LiAcNH (space group P4/nmm) / r2SCAN shifted to the HSE06 gap / static index of refraction (electronic only) 2.48 / ε∞ 6.13 / real part of the complex refractive index at 589 nm 2.69 / static electronic birefringence 0.111 / Δn at 589 nm 0.089 / photon energy hν at the 1 per micron onset of direct absorption 1.90 eV
CaLa₃Ru (space group Cm) / DFT-r2SCAN / occupation n_5d per La atom 2.2 / centroid of the occupied La 5d PDOS (EF = 0) -1.54 eV / occupation n_4f per La atom 0.2 / centroid of the occupied La 4f PDOS (EF = 0) -1.77 eV / occupation n_4d per Ru atom 7.4 / centroid of the occupied Ru 4d PDOS (EF = 0) -2.55 eV
tin monophosphide (space group I4mm) / DFT-r2SCAN / closest Sn–P contact distance 2.61 angstrom
CaLa₃Al₈ (space group P3m1) / DFT-r2SCAN / imaginary part of the interband dielectric function at 3 eV 14 / imaginary part of the interband dielectric function at 5 eV 7.0